Crystal	Space group	Functional	Bulk modulus [GPa]	measured
rhombohedral Sc₂SeS	R3m	DFT-r2SCAN	97	-
orthorhombic Fe₃Co₅	Cmmm	DFT-r2SCAN	200	-
tetragonal MgNbRu₂	P4/mmm	DFT-r2SCAN	176	-
monoclinic Ca₃MgZn₂N₂P₂	Pm	PET-OMat-S (machine-learned potential)	61	-
orthorhombic ScAl	Pbam	DFT-r2SCAN	80	-
cubic double perovskite Sr₂AlTaO₆	-	DFT-r2SCAN	188	-
monoclinic SrMoO₄	P2₁/c	DFT-r2SCAN	55	SrMoO4 (I41/a): bulk modulus = 73 GPa
rhombohedral LiLaTe₂	R-3m	DFT-r2SCAN	31	-